Within r2SCAN, BaMgAuZn (R3m) is found to have a cell volume (hexagonal axes) of 328.9 Å³, a number of atoms in the cell of 12 and a volume per atom of 27.40 Å³.

Within AM05, Ti4RhPd (P4/mmm) is found to have a unit cell volume of 91.42 Å³ and a number of formula units Z of 1.